| compound | symmetry | method | result |
|---|---|---|---|
| Br4 Cs1 Sc1 | C2/c | r²SCAN+rVV10 | electron effective mass me* at 7° from c 4.0 m_e; me* at 7° from the (100) plane normal 13 m_e; electron effective mass along b 26 m_e |
| Pd1 Rb2 Rh2 S4 | Fmmm | r2SCAN | electron effective mass along a 0.74 m_e; electron effective mass along b 5.7 m_e |
| II-Ni4Nb2O9 | - | r²SCAN+U | electron effective mass along a 4.1 m_e; effective mass of electrons along the crystallographic c axis 4.2 m_e; electron effective mass along b 7.6 m_e |
| Cu2 Er1 O2 Pr1 S2 | P4mm | r2SCAN | me* in the ab plane 0.32 m_e; effective mass of electrons along the crystallographic c axis 0.62 m_e |